Calculated properties

Na3Cr3USe8 [R-3m]
functional: DFT-r2SCAN
magnitude of the Cr quadrupole coupling constant: 5.03 MHz
highest zero-field quadrupole resonance frequency of the Cr nuclei: 2.62 MHz

CsSeS<sub>2</sub> [C2/c, monoclinic]
functional: r²SCAN+rVV10
formation energy per atom: -0.57 eV/atom

CaAgO2 [C2/m]
functional: DFT-r2SCAN
g(E<sub>F</sub>): 0.025 per eV per atom

rutile SnO2 [P42/mnm], N on O's site next to N on O's site
functional: DFT-HSE06
binding energy of the complex for E<sub>F</sub> at midgap (positive = bound): 1.25 eV
binding energy of the complex for E<sub>F</sub> at the CBM (positive = bound): -0.25 eV
binding energy of the complex for neutral defects (positive = bound): -0.01 eV

CoAgPtNiAl<sub>4</sub> [Pmmm, orthorhombic], periodic 1/1 multilayer
functional: PBEsol+SOC
net magnetic moment μ: 0.05 μB/atom

TiCo<sub>2</sub>NiSi<sub>5</sub> [P3m1, trigonal], uniaxially strained by -0.8% along [11-20]
functional: DFT-r2SCAN
mean lateral strain ε<sub>lat</sub>: 0.257 %

Y3Zr4 [P63/m]
functional: DFT-r2SCAN
formation energy per atom: 0.10 eV/atom

C<sub>12</sub>H<sub>6</sub>N<sub>2</sub>S<sub>3</sub> [P-1, triclinic]
functional: r²SCAN+rVV10 shifted to the HSE06 gap
n(0): 2.02
high-frequency dielectric constant: 4.09
n at 589 nm: 2.16
long-wavelength birefringence: 0.665
Δn(589 nm): 0.871
direct optical absorption onset E<sub>onset</sub> at 1 μm⁻¹: 2.70 eV

Y<sub>2</sub>CuAgO<sub>4</sub> [P-6m2, hexagonal]
functional: WC
conduction-band effective mass: 0.77 mₑ

Ca<sub>8</sub>Ga<sub>2</sub>Si [C2/m, monoclinic]
functional: DFT-r2SCAN
electric field gradient V<sub>zz</sub> at Ga: -4.78 ×10²¹ V/m²
gallium electric field gradient (EFG) asymmetry parameter: 0.81
magnitude of the Ga quadrupole coupling constant: 19.8 MHz
highest zero-field quadrupole resonance frequency of the Ga nuclei: 10.9 MHz

ScGeSbO6 [P42nm], Ge on Sb's site, in the growth that favours it most
functional: r²SCAN with HSE06 band edges
remark: further charges may be stable
formation energy (E<sub>F</sub> = E<sub>g</sub>/2): 1.08 eV

film of tetragonal ZrSiS(001) on hexagonal BN(0001)
functional: r²SCAN+rVV10
shortest distance across the interface: 3.41 Å
interface dipole Δ: 0.243 eV

SrTh<sub>3</sub>Bi<sub>4</sub> [Cmmm, orthorhombic]
functional: r²SCAN+rVV10
B<sub>0</sub>: 64 GPa

rock-salt muriate of potash
functional: HSE06+D3
Debye temp.: 245 K
experiment: Debye temperature = 235 K (limit as T approaches 0 K)

Ca[B(OH)<sub>4</sub>]<sub>2</sub> (calcium tetrahydroxyborate) [P-1, triclinic]
functional: r²SCAN+rVV10
elastic stiffness constant C<sub>44</sub>: 22.7 GPa
elastic stiffness constant C<sub>55</sub>: 27.4 GPa
elastic stiffness constant C<sub>66</sub>: 49.2 GPa
elastic stiffness constant C<sub>14</sub>: -3.5 GPa
elastic stiffness constant C<sub>15</sub>: 0.6 GPa
elastic stiffness constant C<sub>16</sub>: 5.9 GPa

Hg2CdTe2S [Cmc21]
functional: HSE06+D3
atomic volume: 30.2 Å³/atom

amorphous Ge<sub>5</sub>Si<sub>15</sub>Se<sub>80</sub>
functional: r²SCAN with HSE06's shift
remark: a learned potential made the glass; this method failed a lab check: Tauc gap, between like materials
calculated Tauc gap energy E<sub>T</sub>: 1.836 eV

Mg2Rh5B2Sb [P4/mbm]
functional: DFT-r2SCAN
g(E<sub>F</sub>): 0.36 per eV per atom

CoPt3Al12 [P4/mmm], -2.25% biaxial strain in the (001) plane
functional: MS1
atomic volume: 14.1 Å³/atom

FrTlCl<sub>3</sub> [R-3, rhombohedral]
functional: r²SCAN+SOC
valence-band spin splitting: 0.00 meV
spin-splitting parameter α of the valence band: 0.00 eV Å
conduction-band spin splitting Δ<sub>c</sub>: 0.00 meV
spin-splitting coefficient α<sub>CB</sub>: 0.00 eV Å

NaBiS<sub>2</sub> (sodium bismuth disulfide) [I4<sub>1</sub>/amd, tetragonal]
functional: r²SCAN+rVV10
mass density: 5.36 g/cm3
E<sub>hull</sub> (compound itself excluded from the hull): 21 meV per atom
atomisation energy per atom: 3.32 eV/atom

Ru<sub>2</sub>Rh<sub>3</sub>Pt<sub>3</sub> [Immm, orthorhombic]
functional: DFT-r2SCAN
perceptual lightness L*: 91
colour parameter a*: 0.00
CIELAB b* (+ yellow, − blue): 2
CIELAB chroma: 2

CaH<sub>4</sub>C<sub>4</sub>O<sub>6</sub> (anhydrous calcium tartrate) [C222<sub>1</sub>, orthorhombic], at a temperature of 300 K
functional: DFT-r2SCAN
median velocity of the phonons responsible for heat conduction: 2.6 km s⁻¹

SrLa<sub>2</sub>O<sub>4</sub> [Fd-3m, cubic]
functional: DFT-r2SCAN
ν of the strongest IR band: 206 cm-1
infrared intensity I<sub>IR</sub> of the strongest IR-active phonon: 3746 km/mol
total integrated IR intensity: 5478 km/mol
highest polar LO phonon frequency: 502 cm-1

YPdMgGe<sub>2</sub> [I-4m2, tetragonal]
functional: r²SCAN+SOC
atomic volume: 18.8 Å³/atom

amorphous Al<sub>0.69</sub>Hf<sub>0.31</sub>O<sub>1.204</sub>N<sub>0.301</sub>
functional: r²SCAN+rVV10
remark: a learned potential made the glass
optical relative permittivity ε<sub>opt</sub>: 3.79
static permittivity ε<sub>s</sub>: 13.5

beta-sodium tetrahydroborate [P4<sub>2</sub>/nmc, tetragonal]
functional: r²SCAN+D4
remark: in the model cell's axes, which needn't be the real crystal's
stiffness matrix element C11: 46.4 GPa
stiffness matrix element C12: 8.3 GPa
stiffness matrix element C13: 11.4 GPa
stiffness matrix element C33: 50.3 GPa
stiffness matrix element C44: 10.2 GPa
stiffness matrix element C66: 10.4 GPa

Mg<sub>3</sub>Y<sub>2</sub>O<sub>6</sub> [R3m, rhombohedral]
functional: DFT-r2SCAN
mass density: 3.830 g/cm3
avg. NN distance r<sub>NN</sub>: 2.021 Å
a: 3.547 Å
length of lattice vector c: 41.39 Å
mean distance between the Y site and its first-shell neighbors: 2.229 Å

ZrTaP [Pnma, orthorhombic]
functional: DFT-r2SCAN
calculated band gap: 0.00 eV

orthorhombic silver(I) chromate
functional: r²SCAN shifted to the HSE06 gap
n(0): 2.49
high-frequency dielectric constant: 6.22
n at 589 nm: 2.83
long-wavelength birefringence: 0.050
Δn(589 nm): 0.142
direct optical absorption onset E<sub>onset</sub> at 1 μm⁻¹: 2.55 eV

α-cobalt sulphate
functional: Boltzmann equation in the hybrid HSE06
remark: without scattering by spins
ratio of maximum to minimum directional lattice thermal conductivity at 300 K from the Boltzmann transport equation with HSE06: 1.57
lowest principal lattice thermal conductivity (LTC) at 300 K from an HSE06 phonon BTE calculation: 3.67 W/m·K
average κ<sub>L</sub> at 300 K (HSE06, BTE): 4.63 W/m·K

amorphous (SnO<sub>2</sub>)<sub>0.614</sub>(Al<sub>2</sub>O<sub>3</sub>)<sub>0.136</sub>(ZnO)<sub>0.25</sub>
functional: r²SCAN+rVV10
remark: a learned potential made the glass; this method failed its lab check; its conductivities tend to be low
thermal conductivity at 100 K from Allen-Feldman theory: 0.418 W/m·K
thermal conductivity at 150 K from Allen-Feldman theory: 0.571 W/m·K
thermal conductivity at 200 K from Allen-Feldman theory: 0.681 W/m·K
thermal conductivity at 250 K from Allen-Feldman theory: 0.760 W/m·K
thermal conductivity at 400 K from Allen-Feldman theory: 0.888 W/m·K
thermal conductivity at 500 K from Allen-Feldman theory: 0.927 W/m·K